First-principles data

[r2SCAN] Ru₂ZrSi [#63], 99Ru Mössbauer spectroscopy: Ru isomer shift relative to Ru metal = -0.27 mm/s, electric quadrupole interaction parameter eQV_zz for ruthenium = -0.67 mm/s, V_zz at the Ru nucleus = -8.66 ×10²¹ V/m², EFG asymmetry (Ru) = 0.78